DFT results

Compound  Space group  Theory  Remark  Result
CsCl-type nickel monoaluminide  -  MS2  -  conventional cell volume 23.44 Å³; number of formula units Z 1
monoclinic Sn2As2Te5  No. 8  PET-OMat-S (machine-learned potential)  -  conventional cell volume 579.1 Å³; number of atoms in the cell 18
trigonal Bi4As2S3  No. 164  r2SCAN+D3(BJ)  -  cell volume 236.7 Å³; number of atoms in the cell 9; volume per atom 26.30 Å³
zincblende SnGe  -  PBE  -  cell volume 244.5 Å³; number of formula units Z 4
orthorhombic RbAgCO3  No. 73  r2SCAN  -  volume of the conventional unit cell (48 atoms) 751.7 Å³; volume per atom 15.66 Å³
skutterudite cobalt triarsenide  -  HSE06+D3  -  volume of the conventional unit cell (Z = 8) 522.9 Å³
cubic Cu2Au3  No. 213  r2SCAN  -  unit-cell volume (20 atoms) 304.0 Å³; volume per atom 15.20 Å³
rhombohedral Zn2SSe  No. 166  PET-MAD-S 1.6 (machine-learned potential)  -  unit cell volume (hexagonal axes) 209.4 Å³; number of atoms in the cell 12
orthorhombic SnSiO4  No. 65  r2SCAN+rVV10  -  unit cell volume (12 atoms) 117.8 Å³
hexagonal barium silicide  No. 191  vdW-DF  -  unit cell volume (Z = 1) 81.37 Å³
trigonal Bi3AuSe2  No. 164  r2SCAN+rVV10  -  unit-cell volume 333.2 Å³; number of atoms in the cell 12; volume per atom 27.77 Å³
orthorhombic Sr4AsP  No. 63  HSE06  -  volume of the conventional unit cell 770.6 Å³; number of formula units Z 4
Au5Sn  R32  PBE  -  unit cell volume (hexagonal axes) 343.7 Å³; number of atoms in the cell 18; volume per atom 19.09 Å³
monoclinic Sr2HfPbO6  No. 12  PBE  -  volume of the unit cell (Z = 2) 291.5 Å³
hexagonal tungsten sulfide selenide  No. 187  r2SCAN+D4  -  cell volume (Z = 2) 116.8 Å³
ThSe2S  Pnma  r2SCAN  -  conventional cell volume (Z = 4) 458.2 Å³
EuNiSbH  P3m1  r2SCAN  -  unit-cell volume (4 atoms) 71.84 Å³
orthorhombic KCrCl3  No. 62  PBE  -  unit cell volume (20 atoms) 487.8 Å³
trigonal sodium fluoborate  No. 152  PBE  -  unit cell volume (Z = 3) 233.5 Å³; volume per atom 12.97 Å³
monoclinic Mg2MnWN4  No. 4  r2SCAN  -  conventional cell volume 205.8 Å³; number of atoms in the cell 16; volume per atom 12.86 Å³
monoclinic ScGeSbTe3Se  No. 6  rev-vdW-DF2  -  cell volume 398.5 Å³; number of formula units Z 2
orthorhombic Ga4PNSb2  No. 38  HSE06  -  cell volume V 346.6 Å³; number of atoms in the cell 16
orthorhombic La4Co3O9  No. 62  r2SCAN+U  -  cell volume 885.8 Å³; number of formula units Z 4
cubic Gd4Ni3  No. 220  PBE  -  volume of the unit cell 630.3 Å³; number of atoms in the cell 28
rhombohedral NaSn2As2  No. 166  PBE  -  unit cell volume (hexagonal axes, 15 atoms) 400.5 Å³
monoclinic Ca3FeMoO7  No. 8  r2SCAN+U  -  unit cell volume 302.4 Å³; number of atoms in the cell 24
NiAs-type niobium(II) sulfide  No. 194  LDA  -  unit cell volume 59.22 Å³; number of formula units Z 2
cubic Li3MgNiZn3P4  No. 215  r2SCAN  -  volume of the conventional unit cell (Z = 1) 183.6 Å³; volume per atom 15.30 Å³
SnPdTe3S  Cm  r2SCAN+D3(BJ)  doubtful  unit cell volume 303.2 Å³; number of formula units Z 2
spinel magnesium cobaltite  -  PBEsol  -  unit cell volume (56 atoms) 529.7 Å³
tetragonal In4AlSb5  No. 119  PBEsol  -  unit cell volume 669.7 Å³; number of formula units Z 2
tetragonal Ta3Mo  No. 129  LDA  -  conventional cell volume (8 atoms) 133.2 Å³